Calculated properties

1. Pd2CuAg6 (space group C2/m): r2SCAN meta-GGA energy above the convex hull 62 meV per atom, cohesive energy 3.27 eV/atom, total DOS at the Fermi energy 0.29 per eV per atom, band-structure Sommerfeld coefficient γ_band 6.03 mJ/(mol K²), calculated density 10.6 g/cm3
2. Hf2Ta2Pd (space group I4/mmm): r2SCAN meta-GGA energy above the convex hull 25 meV per atom, cohesive energy 6.84 eV/atom, total DOS at the Fermi energy 0.80 per eV per atom, band-structure Sommerfeld coefficient γ_band 9.45 mJ/(mol K²), calculated density 14.7 g/cm3, formation enthalpy with spin-orbit coupling -0.288 eV/atom
3. Hf2RhAu6 (space group C2/m): r2SCAN meta-GGA energy above the convex hull 48 meV per atom, cohesive energy 4.77 eV/atom, total DOS at the Fermi energy 0.35 per eV per atom, band-structure Sommerfeld coefficient γ_band 7.47 mJ/(mol K²), calculated density 17.23 g/cm3, formation enthalpy with spin-orbit coupling -0.497 eV/atom
4. Mg4RhIrIn2 (space group P-6m2): r2SCAN meta-GGA energy above the convex hull 13 meV per atom, cohesive energy 3.42 eV/atom, total DOS at the Fermi energy 0.51 per eV per atom, band-structure Sommerfeld coefficient γ_band 9.60 mJ/(mol K²), calculated density 6.72 g/cm3, formation enthalpy with spin-orbit coupling -0.386 eV/atom
5. CaSc(BO3)2 (space group R-3): r2SCAN meta-GGA energy above the convex hull 113 meV per atom, cohesive energy 6.46 eV/atom, total DOS at the Fermi energy 0.45 per eV per atom, band-structure Sommerfeld coefficient γ_band 10.6 mJ/(mol K²), calculated density 2.98 g/cm3
6. La2PtCuGe2 (space group P-6m2): r2SCAN meta-GGA energy above the convex hull 18 meV per atom, cohesive energy 5.16 eV/atom, total DOS at the Fermi energy 0.47 per eV per atom, band-structure Sommerfeld coefficient γ_band 6.66 mJ/(mol K²), calculated density 8.31 g/cm3, formation enthalpy with spin-orbit coupling -0.951 eV/atom
7. Ti3CrC2As2 (space group P3m1): r2SCAN meta-GGA energy above the convex hull 66 meV per atom, cohesive energy 5.61 eV/atom, total DOS at the Fermi energy 0.42 per eV per atom, band-structure Sommerfeld coefficient γ_band 7.92 mJ/(mol K²), calculated density 5.94 g/cm3
8. Y14ScMg (space group Amm2): r2SCAN meta-GGA energy above the convex hull 66 meV per atom, cohesive energy 3.91 eV/atom, total DOS at the Fermi energy 0.84 per eV per atom, band-structure Sommerfeld coefficient γ_band 31.7 mJ/(mol K²), calculated density 4.21 g/cm3
9. Ag6AlF8 (space group P-3m1): r2SCAN meta-GGA energy above the convex hull 119 meV per atom, cohesive energy 3.58 eV/atom, total DOS at the Fermi energy 0.09 per eV per atom, band-structure Sommerfeld coefficient γ_band 3.3 mJ/(mol K²), calculated density 6.10 g/cm3
10. Ta2PdSe7 (space group C2/m): r2SCAN+rVV10 energy above the convex hull 9 meV per atom, cohesive energy 4.71 eV/atom, total DOS at the Fermi energy 0.10 per eV per atom, band-structure Sommerfeld coefficient γ_band 2.3 mJ/(mol K²), calculated density 7.57 g/cm3, formation enthalpy with spin-orbit coupling -0.698 eV/atom
11. Sc3Mg2Hf (space group P4/mmm): r2SCAN meta-GGA energy above the convex hull 12 meV per atom, cohesive energy 3.66 eV/atom, total DOS at the Fermi energy 0.78 per eV per atom, band-structure Sommerfeld coefficient γ_band 11.04 mJ/(mol K²), calculated density 4.28 g/cm3, formation enthalpy with spin-orbit coupling -0.019 eV/atom
12. V5Mo2Al (space group I4/mmm): r2SCAN meta-GGA energy above the convex hull 40 meV per atom, cohesive energy 4.94 eV/atom, total DOS at the Fermi energy 0.67 per eV per atom, band-structure Sommerfeld coefficient γ_band 12.72 mJ/(mol K²), calculated density 7.03 g/cm3
13. Ba4InPu3O12 (space group Im-3m): r2SCAN meta-GGA energy above the convex hull 32 meV per atom, cohesive energy 5.79 eV/atom, total DOS at the Fermi energy 0.16 per eV per atom, band-structure Sommerfeld coefficient γ_band 7.8 mJ/(mol K²), calculated density 8.06 g/cm3, formation enthalpy with spin-orbit coupling -3.109 eV/atom
14. Sc3HfCu2 (space group P4/mmm): r2SCAN meta-GGA energy above the convex hull 46 meV per atom, cohesive energy 4.52 eV/atom, total DOS at the Fermi energy 0.80 per eV per atom, band-structure Sommerfeld coefficient γ_band 11.34 mJ/(mol K²), calculated density 6.41 g/cm3, formation enthalpy with spin-orbit coupling -0.149 eV/atom
15. La2Co (space group P-1): r2SCAN meta-GGA energy above the convex hull 56 meV per atom, cohesive energy 4.20 eV/atom, total DOS at the Fermi energy 0.65 per eV per atom, band-structure Sommerfeld coefficient γ_band 4.59 mJ/(mol K²), calculated density 6.42 g/cm3
16. Ce2Ni7P4 (space group Pmn21): r2SCAN meta-GGA energy above the convex hull 1 meV per atom, cohesive energy 5.05 eV/atom, total DOS at the Fermi energy 0.87 per eV per atom, band-structure Sommerfeld coefficient γ_band 26.6 mJ/(mol K²), calculated density 7.65 g/cm3